Computed values

According to DFT-r2SCAN, SrGa2O4 (space group #14) (temperature: 300 K) has a frequency below which heat is carried in 100 nm grains (50%) of 46 cm-1 and a frequency below which heat is carried in 100 nm grains (90%) of 210 cm-1.

According to DFT-r2SCAN, RbLa2NbO6 (space group C2/m) (at 600 K) has a frequency below which heat is carried in 100 nm grains (50%) of 55 cm-1 and a frequency below which heat is carried in 100 nm grains (90%) of 329 cm-1.

At the r2SCAN+U level, CsVF4 (space group P2/c) (at 300 K) shows a frequency below which heat is carried in 100 nm grains (50%) of 131 cm-1 and a frequency below which heat is carried in 100 nm grains (90%) of 389 cm-1.

At the r2SCAN+U level, CrRhGeO6 (space group #102) (temperature: 600 K) shows a frequency below which heat is carried in 100 nm grains (50%) of 133 cm-1 and a frequency below which heat is carried in 100 nm grains (90%) of 261 cm-1.

According to DFT-r2SCAN, SrAlRuO6 (space group P312) (at 300 K) has a frequency below which heat is carried in 100 nm grains (50%) of 67 cm-1 and a frequency below which heat is carried in 100 nm grains (90%) of 233 cm-1.

According to DFT-r2SCAN, BaGe7P12 (space group R-3) (at 600 K) has a frequency below which heat is carried in 100 nm grains (50%) of 64 cm-1 and a frequency below which heat is carried in 100 nm grains (90%) of 150 cm-1.

At the DFT-r2SCAN level, double perovskite LiNd2OsO6 (temperature: 600 K) shows a frequency below which heat is carried in 100 nm grains (50%) of 57 cm-1 and a frequency below which heat is carried in 100 nm grains (90%) of 165 cm-1.

According to r2SCAN+rVV10, RbLiLa2Se4 (space group #63) (temperature: 300 K) has a frequency below which heat is carried in 100 nm grains (50%) of 49 cm-1 and a frequency below which heat is carried in 100 nm grains (90%) of 118 cm-1.

According to DFT-r2SCAN, SrAu2F8 (space group #97) (temperature: 300 K) has a frequency below which heat is carried in 100 nm grains (50%) of 33 cm-1 and a frequency below which heat is carried in 100 nm grains (90%) of 128 cm-1.

At the r2SCAN+rVV10 level, ZnAl2TeSe3 (space group P1) (at 300 K) shows a frequency below which heat is carried in 100 nm grains (50%) of 51 cm-1 and a frequency below which heat is carried in 100 nm grains (90%) of 102 cm-1.

According to DFT-r2SCAN, Ba3Ho2Cu2PtO10 (space group C2/m) (at 300 K) has a frequency below which heat is carried in 100 nm grains (50%) of 62 cm-1 and a frequency below which heat is carried in 100 nm grains (90%) of 253 cm-1.

According to DFT-r2SCAN, Ag2CuAsS4 (space group I-4) (at 300 K) has a frequency below which heat is carried in 100 nm grains (50%) of 35 cm-1 and a frequency below which heat is carried in 100 nm grains (90%) of 137 cm-1.

According to DFT-r2SCAN, ZnCr2Se2S2 (space group #216) (temperature: 600 K) has a frequency below which heat is carried in 100 nm grains (50%) of 62 cm-1 and a frequency below which heat is carried in 100 nm grains (90%) of 127 cm-1.

According to DFT-r2SCAN, Ba3WO6 (space group #2) (temperature: 300 K) has a frequency below which heat is carried in 100 nm grains (50%) of 45 cm-1 and a frequency below which heat is carried in 100 nm grains (90%) of 334 cm-1.

According to DFT-r2SCAN, CsNaHfO3 (space group #63) (temperature: 600 K) has a frequency below which heat is carried in 100 nm grains (50%) of 53 cm-1 and a frequency below which heat is carried in 100 nm grains (90%) of 477 cm-1.

At the r2SCAN+rVV10 level, Sr2Bi2Te5 (space group P-3m1) (at 300 K) shows a frequency below which heat is carried in 100 nm grains (50%) of 39 cm-1 and a frequency below which heat is carried in 100 nm grains (90%) of 96 cm-1.

At the DFT-r2SCAN level, TlCr3S5 (space group #12) (temperature: 600 K) shows a frequency below which heat is carried in 100 nm grains (50%) of 128 cm-1 and a frequency below which heat is carried in 100 nm grains (90%) of 210 cm-1.